First-principles data

| compound | symmetry | functional | remark | result |
|---|---|---|---|---|
| alpha-ZnP2O6 | C2/c, no. 15 | r2SCAN | - | unit cell volume (Z = 4) 409.0 Å³; volume per atom 11.36 Å³ |
| Ca(OH)Cl·H2O | Cm, no. 8 | r2SCAN+D3 | - | cell volume 175.0 Å³; number of formula units Z 2 |
| Ag2InGaSe4 | I-4 | r2SCAN | - | unit-cell volume 423.0 Å³; number of atoms in the cell 16 |
| NaTlW2O8 | P2/c | r2SCAN | - | volume of the unit cell 305.5 Å³; number of atoms in the cell 24 |
| CrAl5 | R-3c | r2SCAN | - | unit cell volume (hexagonal axes) 531.4 Å³; number of formula units Z 6; volume per atom 14.76 Å³ |
| Mo2SSeTe2 | P3m1, no. 156 | rev-vdW-DF2 | - | cell volume V 132.7 Å³; number of formula units Z 1 |
| Ru3Pt3Ga | P6_3/m, no. 176 | r2SCAN | - | unit-cell volume (Z = 2) 201.5 Å³ |
| InGa4SbP4 | Cm, no. 8 | r2SCAN | - | unit cell volume 456.8 Å³; number of formula units Z 2 |
| HfGeO4 | Cmmm | WC | - | unit cell volume 132.6 Å³; number of atoms in the cell 12; volume per atom 11.05 Å³ |
| ThOS | P4/nmm, no. 129 | r2SCAN+rVV10 | - | volume of the unit cell (6 atoms) 106.1 Å³ |
| HfZr2SiO8 | Cm, no. 8 | r2SCAN | - | unit cell volume (Z = 2) 306.9 Å³ |
| C6Cl4F8N2O6 | P-1, no. 2 | rVV10 | - | unit cell volume (26 atoms) 371.6 Å³ |
| Ba7CaGe8O24 | P1, no. 1 | HSE06 | - | volume of the conventional unit cell 673.6 Å³; number of atoms in the cell 40; volume per atom 16.84 Å³ |
| Mn3AgAl4 | Pmmm, no. 47 | PBEsol | - | unit cell volume (Z = 1) 105.1 Å³ |
| Mg2CdZnSe4 | I-42m, no. 121 | r2SCAN+rVV10 | - | unit cell volume 409.6 Å³; number of formula units Z 2; volume per atom 25.60 Å³ |
| ThRe2Si2 | I4/mmm, no. 139 | r2SCAN | - | volume of the conventional unit cell (10 atoms) 178.1 Å³ |
| FeB-type YNi | - | r2SCAN | - | conventional cell volume (Z = 4) 160.7 Å³ |
| TiTa | Cmmm | PET-MAD-S 1.6 (machine-learned potential) | doubtful: it relaxed to a cell whose proportions differ from the given one's by over 8% | cell volume 70.56 Å³; number of formula units Z 2 |
| Co2Ni3PtSn6 | Pm, no. 6 | PBEsol | - | conventional cell volume 197.8 Å³; number of atoms in the cell 12; volume per atom 16.48 Å³ |
| RhGa5 | I4/mcm, no. 140 | r2SCAN | - | volume of the conventional unit cell (Z = 4) 400.6 Å³; volume per atom 16.69 Å³ |
| W5Sn | Cmmm | PBEsol | - | volume of the unit cell (Z = 2) 195.7 Å³; volume per atom 16.30 Å³ |
| CsScCdI6 | P312, no. 149 | PET-MAD-S 1.6 (machine-learned potential) | - | conventional cell volume (Z = 1) 432.9 Å³ |
| La3Au4Ga2 | C2/m | r2SCAN | - | unit cell volume (18 atoms) 426.2 Å³; volume per atom 23.68 Å³ |
| Al4Sb3P | P-43m | r2SCAN | - | cell volume 215.8 Å³; number of formula units Z 1; volume per atom 26.97 Å³ |